According to r2SCAN+rVV10, cubic LiCl(100) on a 4H SiC(11-20) substrate has an interface separation energy of 1.10 J/m^2, a shortest film–substrate distance of 2.09 Å and an interfacial dipole of -2.04 eV.

According to r2SCAN+rVV10, bcc V(100) on a cubic BaZrO3(100) substrate (remark: this method failed a lab check: work of separation) has an interface separation energy of 2.95 J/m^2.